Simulation summary

crystal & space group & functional & Pugh's ratio B/G & longitudinal elastic wave velocity (v$_l$) [km/s] & transverse sound velocity [km/s] & mean acoustic wave velocity [km/s] & Θ$_D$ [K] & minimum lattice thermal conductivity [W/mK] \\
\hline
SrPdP2O7 & Imma & DFT (r2SCAN) & 2.22 & 5.23 & 2.78 & 3.10 & 387 & 1.1 \\